Simulation summary

Within r2SCAN, Hf5NbRu4 (P4/mmm) is found to have an imaginary part of the dielectric constant due to interband transitions at 3 eV of 16 and an imaginary part of the dielectric constant due to interband transitions at 5 eV of 13.
La6RhSe5 (C2/m) was studied in r2SCAN+rVV10, where its imaginary part of the dielectric constant due to interband transitions at 3 eV equals 6.3 and its imaginary part of the dielectric constant due to interband transitions at 5 eV equals 7.5.